crystal  symmetry  theory  net magnetic moment [μB/atom]
Fe$_{2}$Al  I4/mmm  HISS  1.8
Ti$_{2}$Co$_{2}$Pd  P4/mbm  DFT (r2SCAN)  0.0